Simulation summary

Formula	Space group	Method	Result
Co2NiRh	Pmma	r²SCAN+SOC	Ni orbital moment for magnetization along the b axis 0.057 μB; orbital moment per Ni atom (M ∥ a) 0.053 μB
TiFe2Ir	F-43m	r²SCAN+SOC	orbital moment per Ti atom (M ∥ a) -0.032 μB; orbital moment per Ir atom (M ∥ a) 0.067 μB
ScVRh4Ga2	P4/mmm	r²SCAN+SOC	orbital contribution to the V magnetic moment with spins oriented along the c axis -0.012 μB; orbital contribution to the Rh magnetic moment with spins oriented along the c axis -0.003 μB
SrCoNiAs2	I-4m2	r²SCAN+SOC	orbital contribution to the Co magnetic moment with spins oriented along the c axis 0.057 μB; orbital contribution to the Ni magnetic moment with spins oriented along the c axis 0.018 μB; orbital moment per Co atom (M ∥ a) 0.062 μB; orbital moment per Ni atom (M ∥ a) 0.007 μB
FeBi2	I4/mcm	r²SCAN+SOC	orbital contribution to the Fe magnetic moment with spins oriented along the c axis 0.139 μB; m_orb(Fe) for M ∥ [1 −1 0] 0.150 μB
RbSrCrO4	P21/m	r²SCAN+SOC	orbital magnetic moment of chromium with spins along [0.14 0 1] -0.009 μB; Cr orbital moment for magnetization along the b axis -0.007 μB
Hf6FeZn2	P-62m	r²SCAN+SOC	m_orb(Fe) for M ∥ [120] 0.025 μB; orbital moment per Fe atom (M ∥ a) 0.025 μB
CaCo2In5	Immm	r²SCAN+SOC	orbital magnetic moment of cobalt with spins along [0 1 −0.43] 0.120 μB; orbital moment per Co atom (M ∥ a) 0.100 μB
V2Co9Ga	P4/mmm	r²SCAN+SOC	orbital contribution to the V magnetic moment with spins oriented along the c axis -0.014 μB; orbital moment per V atom (M ∥ a) -0.014 μB
Sr2AlRuO6	Fm-3m	r²SCAN+SOC	orbital contribution to the O magnetic moment with spins oriented along the c axis 0.003 μB; orbital moment per O atom (M ∥ a) 0.003 μB
TiMnPt2Ga2	P-3m1	r²SCAN+SOC	orbital moment per Ti atom (M ∥ a) -0.006 μB
Fe2NiB2	P4/mbm	r²SCAN+SOC	orbital moment per Ni atom (M ∥ a) 0.032 μB
LaRh3B	Pm-3m	r²SCAN+SOC	orbital moment per Rh atom (M ∥ a) 0.012 μB
V2NiRh9	P4/mmm	r²SCAN+SOC	orbital moment per Ni atom (M ∥ a) 0.064 μB
W2Mn2Fe2GaAl	P-4m2	r²SCAN+SOC	orbital contribution to the Fe magnetic moment with spins oriented along the c axis 0.093 μB; orbital moment per Fe atom (M ∥ a) 0.069 μB
Cr3Rh4Ga	I4/mmm	r²SCAN+SOC	orbital contribution to the Rh magnetic moment with spins oriented along the c axis 0.007 μB; orbital moment per Rh atom (M ∥ a) 0.007 μB
CoRh2Se2	Ibam	r²SCAN+SOC	orbital contribution to the Co magnetic moment with spins oriented along the c axis 0.053 μB; orbital contribution to the Rh magnetic moment with spins oriented along the c axis 0.005 μB
Fe14CoSi	Cmmm	r²SCAN+SOC	orbital contribution to the Co magnetic moment with spins oriented along the c axis 0.065 μB; orbital moment per Co atom (M ∥ a) 0.065 μB
CrNb2O6	C2/m	r²SCAN+SOC	Cr orbital moment for magnetization along the b axis -0.027 μB; Nb orbital moment for magnetization along the b axis -0.003 μB
Y4CoAu3	P4/mmm	r²SCAN+SOC	orbital contribution to the Co magnetic moment with spins oriented along the c axis 0.066 μB; orbital moment per Co atom (M ∥ a) 0.073 μB
V2P2O7	C2/m	r²SCAN+SOC	V orbital moment for magnetization along the b axis -0.029 μB
C28H28CuN14	P-1	r²SCAN+SOC	orbital magnetic moment of copper with spins along [1 −0.45 −0.25] 0.022 μB; orbital magnetic moment of copper with spins along [0.46 −0.21 1] 0.023 μB
VMn4Ga3	P4/mmm	r²SCAN+SOC	orbital contribution to the V magnetic moment with spins oriented along the c axis -0.021 μB; orbital moment per V atom (M ∥ a) -0.022 μB
B1 chromium nitride	-	r²SCAN+SOC	m_orb(Cr) for M ∥ [1 −1 0] -0.022 μB